DFT results

HSE06 hybrid DFT predicts that Al1 Rh2 W1 (P4/mmm) has a cell volume per atom of 13.7 Å³ per atom.
r2SCAN+rVV10 predicts that BaSrAuN (Cmcm) has a G-modulus of 21.5 GPa, an elastic modulus (E) of 56.3 GPa, a ν of 0.31, a density of 7.26 g cm⁻³, an incompressibility K of 48.8 GPa and a universal anisotropy index A^U of 0.40.
HSE06 hybrid DFT predicts that Y3IrNi2Al3 (P-62m) has a computed E$_{g}$ of 0.00 eV.
r2SCAN meta-GGA predicts that Ca3 Ga3 In2 (Cmcm) has an enthalpy of formation of -0.55 eV per atom.
GGA-PBEsol predicts that C2 N1 Ti3 (P$\bar{3}$m1) has a DOS near E$_{F}$ (about ±0.2 eV) of 0.234 states/eV per atom, a Voigt–Reuss–Hill shear modulus of 209.5 GPa, a Young's modulus (Voigt–Reuss–Hill average) of 502.6 GPa, a stiffness matrix element C11 of 552.0 GPa, a stiffness matrix element C12 of 143.1 GPa and a stiffness matrix element C13 of 141.8 GPa.
HSE06 hybrid DFT gives N1 W3 (P6$_{3}$22) a computed E$_{g}$ of 0.00 eV.
r2SCAN meta-GGA predicts that C1 N2 O2 Sc6 (C2/m) has a G-modulus of 117 GPa, an elastic modulus (E) of 282 GPa, a ν of 0.21, a density of 4.08 g cm⁻³, an incompressibility K of 161 GPa and a universal anisotropy index A^U of 0.07.
r2SCAN+U and HSE06 predicts that Al1 Fe1 La2 O6 (R$\bar{3}$) has a wavenumber ν̃ of the most intense IR line of 309 cm-1, an IR intensity of the most intense mode of 3092 km/mol, a summed IR intensity ΣI_IR of 10289 km/mol and a wavenumber of the highest-lying longitudinal polar phonon of 706 cm-1.
HSE06 hybrid DFT gives Ge1 Te4 V1 (Cmc2$_{1}$) a computed E$_{g}$ of 0.70 eV.
HSE06 + SOC gives valence-band holes in Bi1 Rh1 Se1 (P2$_{1}$3) a max. power factor/τ (T = 300 K) of 14 ×10¹⁰ W/(m K² s), a max. power factor/τ (T = 600 K) of 41 ×10¹⁰ W/(m K² s) and a max. power factor/τ (T = 900 K) of 61 ×10¹⁰ W/(m K² s).
r2SCAN shifted to the HSE06 gap gives Li4 Se8 Sm3 Y1 (R$\bar{3}$m) (remark: 4f levels left out) a computed excess of the optical onset over the energy gap of 1.03 eV, a direct optical absorption onset E$_{onset}$ at 10 μm⁻¹ of 3.32 eV, an optical absorption coefficient for vertical transitions at a wavelength of 589 nm of 0.00 per μm and a theoretical maximum power conversion efficiency of a 0.5 μm thick solar cell from direct absorption of 2.5 %.
r2SCAN meta-GGA predicts that In6 Y1 Zn1 (P4/mmm) has a bare Drude plasma energy of 6.07 eV, a lowest bare plasma energy over all polarisations of 5.86 eV, a lowest plasmon energy of 11.69 eV, a plasmonic figure of merit −ε′/ε″ at 633 nm of 1.1, a solar absorptivity of the opaque material of 20 % and a T$_{lum}$ (film thickness 10 nm) of 14 %.